Computed values

Compound & Method & Remark & Dissociative adsorption barrier of gas-phase H$_2$O (RPBE) [eV] \\
\hline
CsCl-type YZn(110) surface & RPBE & on (110), with the saddle 0.29 eV below the gas & 0.00 \\